With DFT (r2SCAN), we obtain for Ag<sub>2</sub>TcF<sub>6</sub> (P4<sub>2</sub>/mnm) a volume of the unit cell of 287.1 Å³ and a number of atoms in the cell of 18.

Calculations on CaMgSi (Pnma) with DFT (r2SCAN) yield a unit cell volume of 314.8 Å³ and a number of formula units Z of 4.